[DFT-r2SCAN] AgSi₂Bi₃ (Cc): unit-cell volume (Z = 4) = 762.3 Å³, volume per atom = 31.76 Å³
[DFT-r2SCAN] Al₃PAsSb (C222₁): unit-cell volume = 575.8 Å³, number of atoms in the cell = 24
[DFT-r2SCAN] Pd₆SiTe₂ (P6̄2m): conventional cell volume (Z = 1) = 155.2 Å³, volume per atom = 17.24 Å³
[vdW-DF3-opt2] Be2SiO4 (R-3): cell volume V (hexagonal axes) = 1124 Å³, number of formula units Z = 18
[PET-OMat-S (machine-learned potential)] InNaO (P4/mmm): unit cell volume = 52.16 Å³, number of atoms in the cell = 3, volume per atom = 17.39 Å³
[vdW-DF] ScTa₅ (Cmmm): unit cell volume (Z = 2) = 232.2 Å³, volume per atom = 19.35 Å³
[DFT-r2SCAN] ZnCdHg₄Se₂Te₄ (C2): unit cell volume = 732.2 Å³, number of atoms in the cell = 24
[r2SCAN+rVV10] NaAgC₂ (P4/mmm): conventional cell volume (Z = 1) = 71.61 Å³
[PET-MAD-S 1.6 (machine-learned potential)] BaLaPd₂P₂ (P3̄m1): unit cell volume (Z = 1) = 136.0 Å³
[DFT-PBE] ordered Ta₀.₅Nb₀.₅N (P6̄m2): unit cell volume (8 atoms) = 87.11 Å³
[PBE+U] Zn₂MoO₄(TeO₃) (P2₁): volume of the conventional unit cell (22 atoms) = 332.0 Å³
[PET-OMAD-S (machine-learned potential)] Y₂HfTiO₇ (Cm): conventional cell volume (Z = 2) = 335.6 Å³